Computed values

Task: estimate the DFT (PBEsol) result for GaCu4Lu (Cmmm).
Answer: vL (polycrystal) 4.617 km s⁻¹, polycrystalline shear wave velocity 2.441 km s⁻¹ and Debye characteristic temperature from elastic data 334.3 K